DFT results

We ran DFT-r2SCAN on SrPtCuAs2 (P4/nmm) and found that its convex hull distance ΔE_hull is 59 meV per atom, its cohesive energy is 4.18 eV/atom, its density of states at the Fermi energy is 0.25 per eV per atom, its band-structure Sommerfeld coefficient γ_band is 3.00 mJ/(mol K²), its calculated density is 8.43 g/cc and its formation enthalpy with spin-orbit coupling is -0.751 eV/atom.
When BaRhCoAs2 (F222) is calculated with PBEsol+DMFT, the electronic specific heat coefficient C_el/T is 16.440 mJ/(mol K²).
When LiLa2PdO6 (P21/c) is calculated with DFT-r2SCAN, the convex hull distance ΔE_hull is 22 meV per atom, the cohesive energy is 5.44 eV/atom, the density of states at the Fermi energy is 0.42 per eV per atom, the band-structure Sommerfeld coefficient γ_band is 9.8 mJ/(mol K²) and the calculated density is 6.63 g/cc.
When BiIrLa3O (P2_1/m) is calculated with r2SCAN+rVV10, the convex hull distance ΔE_hull is 83 meV per atom, the cohesive energy is 5.97 eV/atom, the density of states at the Fermi energy is 0.61 per eV per atom, the band-structure Sommerfeld coefficient γ_band is 8.64 mJ/(mol K²), the calculated density is 7.88 g/cc and the formation enthalpy with spin-orbit coupling is -1.671 eV/atom.
We ran PBEsol+DMFT on Al3Ti2Hf2 (P6/mmm) and found that its electronic specific heat coefficient C_el/T is 9.716 mJ/(mol K²).
When La5AsS4 (I4/mmm) is calculated with r2SCAN+rVV10, the convex hull distance ΔE_hull is 8 meV per atom, the cohesive energy is 5.99 eV/atom, the density of states at the Fermi energy is 0.46 per eV per atom, the band-structure Sommerfeld coefficient γ_band is 10.9 mJ/(mol K²) and the calculated density is 5.71 g/cc.
We ran DFT-r2SCAN on Pt9Cr2V (P4/mmm) and found that its convex hull distance ΔE_hull is 2 meV per atom, its cohesive energy is 5.64 eV/atom, its density of states at the Fermi energy is 1.18 per eV per atom, its band-structure Sommerfeld coefficient γ_band is 33.5 mJ/(mol K²), its calculated density is 17.88 g/cc and its formation enthalpy with spin-orbit coupling is -0.394 eV/atom.
We ran PBEsol+DMFT on ordered Ta0.25Nb0.75C (Pm-3m) and found that its electronic specific heat coefficient C_el/T is 1.734 mJ/(mol K²).
We ran r2SCAN+rVV10 on PtSr2Ba2 (C2/m) and found that its convex hull distance ΔE_hull is 13 meV per atom, its cohesive energy is 3.32 eV/atom, its density of states at the Fermi energy is 0.60 per eV per atom, its band-structure Sommerfeld coefficient γ_band is 7.10 mJ/(mol K²), its calculated density is 4.35 g/cc and its formation enthalpy with spin-orbit coupling is -0.397 eV/atom.
We ran DFT-r2SCAN on NiZr3O (Cmcm) and found that its isochoric heat capacity C_V at T = 50 K is 26.5 J/(mol K), its isochoric heat capacity C_V at T = 100 K is 68.5 J/(mol K), its isochoric heat capacity C_V at T = 200 K is 102.5 J/(mol K), its isochoric heat capacity C_V at T = 298 K is 113.5 J/(mol K), its isochoric heat capacity C_V at T = 600 K is 121.5 J/(mol K) and its isochoric heat capacity C_V at T = 1000 K is 123.5 J/(mol K).
We ran r2SCAN+DMFT at 600 K with a fixed double counting on RhTiMg (P4/nmm) and found that its percentage of magnetic-ion-derived states at the poorer edge of the DMFT gap E_g, reported as 0 if E_g is zero or set by a wide band is 0.00 % and its electronic heat capacity coefficient by DMFT is 4.32 mJ/(mol K²).
We ran r2SCAN, harmonic on ordered MgSe0.5S0.5 (P-4m2) and found that its upper bound over lower bound of the lowest forbidden phonon frequency range (DFT-r2SCAN, 1 if there is none) is 1.16, its zero-point energy (ZPE) calculated with r2SCAN is 40.8 meV per atom and its S_vib(298 K, r2SCAN) is 57.2 J/(mol K).
When Cr2LaSi2C (P4/mmm) is calculated with PBEsol+DMFT, the electronic specific heat coefficient C_el/T is 19.614 mJ/(mol K²).
We ran DFT-r2SCAN on filled skutterudite Fe4CeSb12 and found that its convex hull distance ΔE_hull is 47 meV per atom, its cohesive energy is 3.25 eV/atom, its density of states at the Fermi energy is 0.22 per eV per atom, its band-structure Sommerfeld coefficient γ_band is 8.8 mJ/(mol K²), its calculated density is 7.95 g/cc and its formation enthalpy with spin-orbit coupling is -0.119 eV/atom. Measurements on it find a Sommerfeld coefficient of 63.8 mJ/(mol K²) (filled skutterudite).
When Mo3S4 (P-1) is calculated with DFT-r2SCAN, the isochoric heat capacity C_V at T = 50 K is 19.6 J/(mol K), the isochoric heat capacity C_V at T = 100 K is 67.9 J/(mol K), the isochoric heat capacity C_V at T = 200 K is 128.8 J/(mol K), the isochoric heat capacity C_V at T = 298 K is 151.2 J/(mol K), the isochoric heat capacity C_V at T = 600 K is 168.0 J/(mol K) and the isochoric heat capacity C_V at T = 1000 K is 172.2 J/(mol K).
When YNiAl3 (Pnma) is calculated with PBEsol+DMFT, the electronic specific heat coefficient C_el/T is 4.865 mJ/(mol K²).